First-principles data

[HSE06] stannite HgCu2SiTe4 (I-42m, No. 121): cell volume V = 451.5 Å³, number of atoms in the cell = 16, volume per atom = 28.22 Å³
[MACE-MPA-0 (machine-learned potential)] BC8 C: cell volume V (16 atoms) = 87.79 Å³
[r²SCAN+rVV10] BaPt(CN)4·4H2O (C2/c, No. 15): cell volume V = 1011 Å³, number of atoms in the cell = 88
[PET-OMAD-S (machine-learned potential)] ScTa2NbRe2 (Cm): cell volume V (12 atoms) = 211.6 Å³
[r2SCAN] β-Ge3N4 (P63/m, No. 176): cell volume V (14 atoms) = 172.6 Å³
[HSE06+D3] ErAgS2 (I41md): cell volume V (Z = 4) = 328.3 Å³, volume per atom = 20.52 Å³
[r2SCAN] Pb2Mg5SrO (Cm, No. 8): cell volume V = 403.1 Å³, number of atoms in the cell = 18
[r2SCAN] AcTlGe (Imma): cell volume V = 355.8 Å³, number of formula units Z = 4
[HSE06] NiCo3Fe8 (C2/m, No. 12): cell volume V (Z = 2) = 288.5 Å³, volume per atom = 12.02 Å³
[PBE] TaTiN2 (P-6m2): cell volume V = 41.62 Å³, number of formula units Z = 1, volume per atom = 10.40 Å³
[MACE-MPA-0 (machine-learned potential)] CeLaBr6 (P-6, No. 174): cell volume V (8 atoms) = 254.3 Å³
[BEEF-vdW] Sn2AuNi2Pd (Cmmm, No. 65): cell volume V = 225.2 Å³, number of formula units Z = 2
[RPBE] ZrCuRbSe3 (Cmcm, No. 63): cell volume V = 662.9 Å³, number of formula units Z = 4
[PBEsol] NiPdAu4Sn8 (C2/m): cell volume V (Z = 2) = 618.4 Å³
[PBE+D3(BJ)] Mo3WSe4S2Te2 (Pm, No. 6): cell volume V = 245.4 Å³, number of atoms in the cell = 12
[rigid-ion Morse (force field)] GeTi3O8 (Pmmm, No. 47): cell volume V (12 atoms) = 122.3 Å³